With r2SCAN, we obtain for PdCuAuIn [Pmmm] an energy of formation of -0.28 eV/atom. With r2SCAN+rVV10, we obtain for C26H24N2O6 [P-1] an energy of formation of -0.16 eV/atom. With r2SCAN+rVV10, we obtain for Rb3PrPm2S6 [C2/m] an energy of formation of -2.13 eV/atom. Calculations on Cs2LiYF6 [Fm-3m] with r2SCAN yield an energy of formation of -3.59 eV/atom. With SevenNet-l3i5 (machine-learned potential), we obtain for Cs3TlF4 [R3m] an energy of formation of -2.47 eV/atom. Calculations on LiYbW2O8 [P2/c] with HSE06 yield an energy of formation of -2.49 eV/atom. With r2SCAN, we obtain for Sc3SiN [Pm-3m] an energy of formation of -1.23 eV/atom. With r2SCAN, we obtain for TiTaN [P3m1] an energy of formation of -1.27 eV/atom. Calculations on TlTi3Te6 [P-3m1] with r2SCAN yield an energy of formation of -0.76 eV/atom. Calculations on TlAcS2 [R-3m] with r2SCAN+rVV10 yield an energy of formation of -1.72 eV/atom. With r2SCAN, we obtain for TmCrB4 [Pbam] an energy of formation of -0.75 eV/atom. Calculations on Rb2KCd7TlIn3Sb13 [Cm] with r2SCAN+rVV10 yield an energy of formation of -0.24 eV/atom. Calculations on AsTe2 [C2] with rev-vdW-DF2 yield an energy of formation of 0.04 eV/atom. Calculations on Nb2Be3Si [R-3m] with r2SCAN yield an energy of formation of -0.48 eV/atom. Calculations on Sc5Nb [Cmmm] with r2SCAN yield an energy of formation of 0.12 eV/atom. With r2SCAN, we obtain for LaCuAu [P-6m2] an energy of formation of -0.60 eV/atom. Calculations on Mn2Co2NiIrAl2 [P-4m2] with r2SCAN yield an energy of formation of -0.54 eV/atom. With r2SCAN, we obtain for Ca3La2Si4 [P21/c] an energy of formation of -0.72 eV/atom. With r2SCAN+U, we obtain for Mn15O28 [P-1] an energy of formation of -1.81 eV/atom. With RPA@PBEsol, we obtain for Mn2B2Ge [Cmmm] (remark: doubtful: it includes the strain energy of another functional's geometry) an energy of formation of -0.09 eV/atom. With PBE+D3, we obtain for 1T-vanadium(II) chloride an energy of formation of -1.25 eV/atom. In experiments on it, the formation enthalpy is -443 kJ/mol (hexagonal). Calculations on Mg2Pb5Se2Te5 [R3m] with PBEsol yield an energy of formation of -0.38 eV/atom. Calculations on SrSnSeS [Pmm2] with r2SCAN+rVV10 yield an energy of formation of -1.42 eV/atom. With HSE06, we obtain for PbSi3CGe3 [R3m] an energy of formation of 0.32 eV/atom.